According to r2SCAN meta-GGA, CaCoIrB2 (I-4m2) has a field gradient Vzz (Ca) of -3.45 ×10²¹ V/m², a field gradient's asymmetry (Ca) of 0.00, a quadrupole coupling size (Ca) of 3.40 MHz, a highest NQR line (Ca) of 0.729 MHz and a field gradient's asymmetry (Co) of 0.00.
At the r2SCAN meta-GGA level, Ca3Au4Sn (R-3m) shows a formation energy of -0.7 eV/atom.
According to HSE06+BSE, geikielite (magnesium metatitanate) ((11-20) in-plane biaxial strain of +3%) has a binding energy of the lowest direct exciton of 0.913 eV, an energy of the lowest bright exciton of 4.234 eV and a refractive index at 589 nm with excitons of 2.224. In the lab, unstrained MgTiO3 (geikielite (hexagonal), R-3) shows a refractive index of 2.19 (mean index).
According to HISS, Pt3Ni5Ge3Si5 (Cm) (at 6 GPa) has a density of states within about 0.4 eV of the Fermi level of 0.215 states/eV per atom.
According to r2SCAN meta-GGA, ScGaO3 (C2/c) has a static dielectric constant of 13.
At the r2SCAN+rVV10 level, HgIn4Te3 (P2/c) shows a nearest neighbours (Hg–In) of 3.01 Å and a nearest neighbours (In–Te) of 3.06 Å.
At the r2SCAN+SOC level, ScNbP2 (R-3m) shows a formation energy of -1.2 eV/atom.
According to r2SCAN meta-GGA, Zr6CuSb2 (P-62m) has a states at the Fermi level per eV per atom of its element (Zr 4d) of 0.98, a states at the Fermi level per eV per atom of its element (Cu 3d) of 0.26, a states at the Fermi level per eV per atom of its element (Sb 5s) of 0.009 and a states at the Fermi level per eV per atom of its element (Sb 5p) of 0.086.
At the r2SCAN meta-GGA level, Mg3Rh2Pt (P-3m1) shows an interband ε2 (0.5 eV) of 35, an interband ε2 (0.75 eV) of 22, an interband ε2 (1 eV) of 15, an interband ε2 (1.25 eV) of 14, an interband ε2 (1.5 eV) of 20 and an interband ε2 (2 eV) of 16.
At the PET-OMAD-S (machine-learned potential) level, Hf2NbIrO8 (Cmm2) shows a lowest optical phonon at the zone centre (negative if imaginary) of 50.88 cm⁻¹.
According to r2SCAN meta-GGA, La2TiPt3Ga4 (P-4m2) has a states at the Fermi level per eV per atom of its element (La 5d) of 0.60, a states at the Fermi level per eV per atom of its element (La 4f) of 0.11, a states at the Fermi level per eV per atom of its element (Ti 3d) of 1.38, a states at the Fermi level per eV per atom of its element (Pt 5d) of 0.32, a states at the Fermi level per eV per atom of its element (Ga 4s) of 0.054 and a states at the Fermi level per eV per atom of its element (Ga 4p) of 0.45.
At the r2SCAN+U level, SrV(PO4)2 (C2/m) shows a bulk modulus of 76 GPa.
At the HSE06 hybrid DFT level, Mn3Ga2Al (Cmmm) (under +1.5% shear between [010] and [001]) shows a magnetic moment of 2.0 μB/atom.
According to r2SCAN with spin–orbit coupling, hole-type charge carriers in yttrium scandate (YScO3) (Imma) has a Seebeck coefficient at 300 K (doping 1e+18 per cm³) of 532 μV/K, a Seebeck coefficient at 300 K (doping 1e+19 per cm³) of 335 μV/K, a Seebeck coefficient at 300 K (doping 1e+20 per cm³) of 155 μV/K and a Seebeck coefficient at 300 K (doping 1e+21 per cm³) of 49 μV/K.
At the r2SCAN meta-GGA level, the (112) surface of Ti5Rh6Al (Immm) shows a surface energy of 2.2 J/m2.
According to r2SCAN meta-GGA, Cu2Au4GaSb (R-3m) has an absorption of a small sphere in water (400 to 700 nm) of 15 μm²/μm³ and an absorption of a small sphere in water (700 to 1350 nm) of 3.1 μm²/μm³.
At the r2SCAN meta-GGA level, KDyW2O8 (C2/c) shows an electron mass (at 2° from [10−1]) of 2.4 m_e, an electron mass (at 22° from the normal to the ab plane) of 3.6 m_e and an electron mass (along b) of 20 m_e.
According to r2SCAN meta-GGA, CdAl4O7 (C2/c) has a rms displacement at 298 K (Cd, a) of 0.087 Å, a rms displacement at 298 K (Cd, b) of 0.078 Å, a rms displacement at 298 K (Cd, c) of 0.079 Å, a rms displacement at 298 K (Al, a) of 0.072 Å, a rms displacement at 298 K (Al, b) of 0.070 Å and a rms displacement at 298 K (Al, c) of 0.070 Å.
According to RPA@r2SCAN, Ba2H3Br (P-3m1) has a formation energy of -1.2 eV/atom.
According to r2SCAN and r2SCAN+rVV10, BaSr3Sb2O (I4mm) has an electronic permittivity of 7.38, an ionic permittivity of 9.81, a refractive index of 2.72, a birefringence of 0.113, a reflectance below the gap of 0.213 and an electronic polarisability of 35.9 Å³ per formula unit.
At the r2SCAN+rVV10 shifted to the HSE06 gap level, AcAgCl4 (C2/m) shows an onset of direct absorption at 1 per μm of 5.09 eV, a calculated onset above band gap of 0.96 eV, an onset of direct absorption at 10 per μm of 6.32 eV, a direct absorption at 589 nm of 0.00 per μm and an efficiency of an ideal solar cell 0.5 μm thick by direct absorption of 0.0 %.
At the r2SCAN+rVV10 level, Ba2ZnSbAs (P2_1/m) shows an elastic constant (C44) of 26.1 GPa, an elastic constant (C55) of 10.9 GPa, an elastic constant (C66) of 16.6 GPa, an elastic constant (C15) of 4.0 GPa, an elastic constant (C25) of -2.2 GPa and an elastic constant (C35) of 2.3 GPa.
At the r2SCAN+rVV10 level, TeO2 (C2/c) (at 300 K) shows a median free path (heat carriers) of 25 nm, a median speed (heat carriers) of 2.3 km/s and a median lifetime (heat carriers) of 11 ps.
According to DFT (PBEsol), TiTaZnC (R3m) has a calculated band gap of 0.0 eV.